First-principles data

Task: estimate the r²SCAN result for Ca2HoTaO6 (space group P21/c).
Answer: n-type DOS effective mass 1.0 m_e, effective conduction band density of states (300 K) 2.6e+19 per cm³, energy offset of the second conduction band from the first 0.08 eV, hole mass 4.2 m_e, hole density-of-states effective mass 9.5 m_e and effective density of states in the valence band at 300 K 7.3e+20 per cm³

Q: What does r²SCAN give for Ba3La4O9 (space group R3, rhombohedral)?
A: The 298 K rms displacement ⟨u_c²⟩^(1/2) of barium atoms is 0.141 Å, the u_rms of Ba perpendicular to c at 298 K is 0.108 Å, the 298 K rms displacement ⟨u_c²⟩^(1/2) of lanthanum atoms is 0.086 Å, the u_rms of La perpendicular to c at 298 K is 0.086 Å, the 298 K rms displacement ⟨u_c²⟩^(1/2) of oxygen atoms is 0.146 Å and the u_rms of O perpendicular to c at 298 K is 0.128 Å.

Task: estimate the r2SCAN+rVV10 result for hexagonal MnSb (10-11) on top of hexagonal CdS (10-10) (remark: this method failed a lab check: work of separation).
Answer: interface separation energy 1.08 J/m2

Q: What does r2SCAN+rVV10 give for Ba2FeSe3 (space group Pnma)?
A: The minimum iron–selenium bond distance d_min is 2.42 Å and the minimum barium–selenium bond distance d_min is 3.25 Å.

Q: What does r²SCAN give for AlB (space group P-3m1, trigonal)?
A: The formation energy per atom is -0.01 eV/atom.

Task: estimate the r²SCAN result for ZrCo2Ga3 (space group Cmcm, orthorhombic).
Answer: average Zr Bader charge 1.47 e, average Co Bader charge -0.61 e and average Ga Bader charge -0.09 e

Task: estimate the r²SCAN result for Ba3Ir4Zn4 (space group I-43m, cubic).
Answer: volume-normalized absorption cross section of a small nanosphere in water (400–700 nm) 22 μm²/μm³ and volume-normalized absorption cross section of a small nanosphere in water (700–1350 nm) 3.2 μm²/μm³

Q: What does r2SCAN with HSE06 band edges give for a chlorine substitutional on sulfur in AgScS2 (space group P-3m1, trigonal) (growth conditions giving the lowest defect formation energy) (remark: further charges may be stable)?
A: The formation energy (charge +1, Fermi level at VBM) is -0.26 eV and the formation energy (charge 0, Fermi level at VBM) is 1.67 eV.

Task: estimate the RPA@r2SCAN result for SrH2S2 (space group P-3m1, trigonal).
Answer: formation energy per atom -1.12 eV/atom

Task: estimate the r²SCAN result for the (331) surface of TaMnRu2 (space group Fm-3m).
Answer: surface energy γ 2.81 J/m2

Q: What does r2SCAN+rVV10 give for CrMnAsF (space group Pmmn, orthorhombic) (remark: the magnetic order is undecided)?
A: The maximum local magnetic moment is 4.35 μ_B, the μ_0M_s is 0.02 T, the magnitude of the spin polarisation of the Fermi-level density of states is 3 % and the magnetic energy difference ΔE = E_other − E_FM (lowest-energy other order) is -88 meV per magnetic atom.

Q: What does r²SCAN give for MgAgAu4Al2 (space group R-3m)?
A: The Im ε_inter at ħω = 3 eV is 6.2 and the Im ε_inter at ħω = 5 eV is 3.8.